{"compound": "KCrV2O7", "space_group": "P2/c, #13", "system": "T/K = 300", "method": "r2SCAN+U", "lattice heat conductivity [W/(m K)]": 4.0, "lattice thermal conductivity without isotope scattering [W/(m K)]": 4.0, "phonon thermal conductivity κ_ph in grains of size 100 nm [W/(m K)]": 3.2, "phonon thermal diffusivity D_ph [mm²/s]": 1.6, "C_V per unit volume [MJ/(m³ K)]": 2.52, "heat-capacity-weighted anharmonic linewidth (% of frequency)": 1.8}
{"compound": "BiIn2IrO8", "space_group": "Cmmm, #65", "system": "T/K = 600", "method": "r2SCAN", "κ_L along a [W/(m K)]": 6.9, "lattice thermal conductivity along [010] [W/(m K)]": 4.7, "c-axis lattice thermal conductivity [W/(m K)]": 9.1}
{"compound": "MgTiNi2Bi2", "space_group": "I-42d, #122", "system": "T/K = 600", "method": "r2SCAN", "lattice heat conductivity [W/(m K)]": 3.2, "lattice thermal conductivity without isotope scattering [W/(m K)]": 3.3, "phonon thermal conductivity κ_ph in grains of size 100 nm [W/(m K)]": 2.4, "phonon thermal diffusivity D_ph [mm²/s]": 1.5, "C_V per unit volume [MJ/(m³ K)]": 2.15, "heat-capacity-weighted anharmonic linewidth (% of frequency)": 1.7}
{"compound": "Ti7TaN8", "space_group": "Fm-3m", "system": "at 600 K", "method": "r2SCAN", "remark": "metallic, and in good metals electrons carry most of the heat; by r2SCAN, their part is 35 W/(m K) at 300 K; the lattice part leaves out scattering by electrons, so may be too high", "lattice heat conductivity [W/(m K)]": 8.1, "lattice thermal conductivity without isotope scattering [W/(m K)]": 8.3, "phonon thermal conductivity κ_ph in grains of size 100 nm [W/(m K)]": 5.7, "phonon thermal diffusivity D_ph [mm²/s]": 2.0, "C_V per unit volume [MJ/(m³ K)]": 3.97, "heat-capacity-weighted anharmonic linewidth (% of frequency)": 3.0}
{"compound": "sodium indate (NaInO2)", "space_group": "R-3m, #166", "system": "T/K = 300", "method": "r2SCAN", "lattice heat conductivity [W/(m K)]": 11, "lattice thermal conductivity without isotope scattering [W/(m K)]": 11, "phonon thermal conductivity κ_ph in grains of size 100 nm [W/(m K)]": 7.8, "phonon thermal diffusivity D_ph [mm²/s]": 4.0, "C_V per unit volume [MJ/(m³ K)]": 2.79, "heat-capacity-weighted anharmonic linewidth (% of frequency)": 2.4}
{"compound": "Ba2HOBr", "space_group": "P3m1, #156", "system": "T/K = 600", "method": "r2SCAN+rVV10", "κ_L along a [W/(m K)]": 2.1, "lattice thermal conductivity along [010] [W/(m K)]": 2.1, "c-axis lattice thermal conductivity [W/(m K)]": 1.5}
{"compound": "RhSbO4", "space_group": "P21/c, #14", "system": "T/K = 600", "method": "r2SCAN", "κ_L along a [W/(m K)]": 8.7, "lattice thermal conductivity along [010] [W/(m K)]": 7.7, "c-axis lattice thermal conductivity [W/(m K)]": 9.8}
{"compound": "LaMnSbO", "space_group": "P4/nmm, #129", "system": "T/K = 600", "method": "r2SCAN", "κ_L along a [W/(m K)]": 3.6, "lattice thermal conductivity along [010] [W/(m K)]": 3.6, "c-axis lattice thermal conductivity [W/(m K)]": 1.7}